First-principles data

Q: What does GFN1-xTB (tight binding) give for TaNb7 (P4/mmm) (remark: without LO-TO splitting)?
A: The highest-frequency Γ mode without LO–TO splitting is 167 cm^-1.